Computed values

Crystal, Symmetry, Method, Frequency of the lowest-lying optical mode [cm^-1], Highest phonon frequency at Γ with the non-analytical term correction [cm^-1]
La2CuSbS5, Pnma, r2SCAN+rVV10, -9, 338